We ran RPBE on the (10-10) surface of Ta5Ge3B (P63/mcm) and found that its RPBE-calculated oxygen adsorption energy ΔE_O* is -1.80 eV.
We ran RPBE on a (0001) slab of AlTi2V2N3 (P6_3/mmc) (slab: large) and found that its RPBE-calculated oxygen adsorption energy ΔE_O* is -2.026 eV.